With HSE06, we obtain for an interstitial P atom (P_{i}) in alpha-Si3N4 (remark: further charges may be stable) a zero phonon line (hole capture at charge -1) of 3.39 eV, a relaxation energy (hole capture at charge -1) of 1.21 eV, a mean phonon energy (hole capture at charge -1) of 65 meV, a lower bound on the Huang Rhys factor (hole capture at charge -1) of 18.6, a classical barrier to nonradiative capture (hole capture at charge -1) of 0.97 eV and an emission peak if radiative (hole capture at charge -1) of 2.17 eV.

With r2SCAN+U shifted to the HSE06 gap, we obtain for NiTlP3O9 [#146] a refractive index at long wavelengths of 1.63, an electronic permittivity of 2.65, a refractive index at 589 nm of 1.65, a birefringence at long wavelengths of 0.007, a birefringence at 589 nm of 0.008 and a Abbe number of 53.

With r²SCAN, we obtain for FeZr5Sb2 [#140] a field gradient Vzz (Fe) of 1.80 ×10²¹ V/m², a field gradient's asymmetry (Fe) of 0.00, a field gradient Vzz (Sb) of 12.5 ×10²¹ V/m², a field gradient's asymmetry (Sb) of 0.97, a quadrupole coupling size (Sb) of 164 MHz and a highest NQR line (Sb) of 43.6 MHz.

With PBEsol, we obtain for ordered Ga0.2Al0.8N [#82] (uniaxial [110] strain of +1%) a volume of 10.7 Å³/atom.

With r2SCAN, intrinsic part, bands filled at 300 K, we obtain for Pt5B2 [C2/c] a spin Hall conductivity in r2SCAN with the spin along its own flow of 88 ħ/e S/cm and a spin Hall conductivity in r2SCAN of 450 ħ/e S/cm.

With r²SCAN, we obtain for PdSb2O6 [#162] a mean Bader basin volume (Pd) of 15.1 Å³, a mean Bader basin volume (Sb) of 9.1 Å³ and a mean Bader basin volume (O) of 12.9 Å³.

Calculations on TlAlNAs [R3m] with PBEsol (remark: without LO-TO splitting) yield a highest zone-center phonon frequency of 803 cm-1.

Calculations on SnNbSb [#69] with r²SCAN yield a resistivity times mean free path along worst axis of 35.0 ×10⁻¹⁶ Ω m².